crystal; space group; method; lightness (L*); redness (a*); color parameter b*; C*
RbYbHfF7; Cmcm, no. 63; r²SCAN; 25; -3; 1; 3
YRu2BC; Cmcm, no. 63; r²SCAN; 78; 1; 2; 2